DFT results

We ran DFT-LDA on NaCl-type LaSe and found that its unit cell volume is 213.8 Å³ and its number of formula units Z is 4. We ran GGA-PBEsol on SnNiSr in C2/m and found that its unit cell volume (12 atoms) is 289.0 Å³. When Be2Cs2O3 in P6/mmm is calculated with r2SCAN meta-GGA, the unit cell volume is 432.0 Å³ and the number of formula units Z is 3. When In2Ag2GeO6 in C2/m is calculated with r2SCAN+D3(BJ)-ATM, the unit cell volume (Z = 2) is 316.4 Å³. When Te3SeO8 in P-1 is calculated with r2SCAN+rVV10, the cell volume V is 349.7 Å³ and the number of atoms in the cell is 24. When GaHf2 in P63/mmc is calculated with r2SCAN meta-GGA, the unit-cell volume (Z = 2) is 115.3 Å³ and the volume per atom is 19.21 Å³. We ran r2SCAN+D4 on antifluorite Mg2C and found that its volume of the unit cell is 158.3 Å³, its number of formula units Z is 4 and its volume per atom is 13.20 Å³. We ran GGA-PBEsol on IrTi5 in Cmmm and found that its volume of the unit cell (12 atoms) is 188.3 Å³. We ran GGA-PBEsol on Ti4ZnInP2 in P-6m2 and found that its unit cell volume (Z = 1) is 135.1 Å³. We ran rVV10 on SnAu7 in Fm-3m and found that its unit cell volume is 621.6 Å³ and its number of atoms in the cell is 32. When 2H-AlP is calculated with GGA-PBE, the cell volume V (Z = 2) is 83.71 Å³ and the volume per atom is 20.93 Å³. When SiSn in P63mc is calculated with GGA-PBEsol, the conventional cell volume is 107.6 Å³, the number of formula units Z is 2 and the volume per atom is 26.89 Å³. We ran PET-OMat-S+D3(BJ) (machine-learned potential) on ZnMgBr3Cl in P-1 and found that its volume of the conventional unit cell (12 atoms) is 300.1 Å³. We ran SevenNet-0+D3(BJ) (machine-learned potential) on CS2 in Pnma (remark: doubtful: it relaxed to a cell whose proportions differ from the given one's by over 8%) and found that its volume of the unit cell is 343.0 Å³ and its number of atoms in the cell is 12. We ran PET-OMAD-S (machine-learned potential) on Sn2GaMgBa in I-4m2 and found that its volume of the unit cell (10 atoms) is 278.3 Å³. We ran PET-OMat-S (machine-learned potential) on Ti3FeCoZn in I4/mmm and found that its cell volume V is 333.6 Å³ and its number of atoms in the cell is 24. We ran r2SCAN meta-GGA on G-phase Ni16Hf6Si7 and found that its volume of the conventional unit cell is 1451 Å³, its number of formula units Z is 4 and its volume per atom is 12.51 Å³. We ran r2SCAN meta-GGA on Ti2Se3 in P21/m and found that its cell volume (10 atoms) is 206.1 Å³. When Al2InNAsP in Pm is calculated with SevenNet-0 (machine-learned potential), the unit cell volume (Z = 2) is 238.1 Å³. When SrPSe3 in P21/c is calculated with MACE-MPA-0 (machine-learned potential), the cell volume is 560.1 Å³ and the number of formula units Z is 4. We ran revPBE on B2 YMg in Pm-3m and found that its unit cell volume (2 atoms) is 56.50 Å³. We ran DFT-LDA on Al3W in Fmmm and found that its unit cell volume (16 atoms) is 233.0 Å³ and its volume per atom is 14.56 Å³. When Al2Sr3As4 in Pnma is calculated with HSEsol, the volume of the unit cell (36 atoms) is 928.4 Å³. When W3VCN3 in P3m1 is calculated with GGA-PBEsol, the conventional cell volume (Z = 1) is 77.97 Å³ and the volume per atom is 9.747 Å³. When AlRu8 in I4/mmm is calculated with GGA-PBEsol, the cell volume V (18 atoms) is 245.0 Å³. When hexagonal OsB is calculated with SG4, the unit cell volume is 20.46 Å³ and the number of formula units Z is 1. We ran GGA-PBEsol on VW3C4 in P63/mmc and found that its cell volume V is 160.3 Å³ and its number of formula units Z is 2. We ran PET-MAD-S 1.6+D3(BJ) (machine-learned potential) on MgZrTeO6 in P312 and found that its unit cell volume is 107.3 Å³ and its number of atoms in the cell is 9. We ran r2SCAN meta-GGA on Sc2O2S in P-3m1 and found that its volume of the conventional unit cell is 68.06 Å³ and its number of atoms in the cell is 5. When Ba5Sb4 in Cmce is calculated with PET-OMat-S+D3(BJ) (machine-learned potential), the cell volume is 1449 Å³ and the number of atoms in the cell is 36. We ran r2SCAN+U on Ni8GaSn8O48B15 in R3 and found that its volume of the conventional unit cell (hexagonal axes, Z = 3) is 2294 Å³ and its volume per atom is 9.560 Å³. We ran r2SCAN meta-GGA on cotunnite-type CaH2 and found that its cell volume V is 141.5 Å³ and its number of atoms in the cell is 12.